Calculated properties

## gallium nitride (P6₃mc, no. 186), V_Ga-mediated Ge_Ga diffusion, wurtzite, doubly negative
HSE06 hybrid DFT results
migration barrier (within the (0 0 1) plane): 2.71 eV
top of the highest hop in which the guest moves: 2.71 eV

## VPd₆Bi (P4/mmm, no. 123)
r2SCAN meta-GGA results
energy of formation: -0.2 eV/atom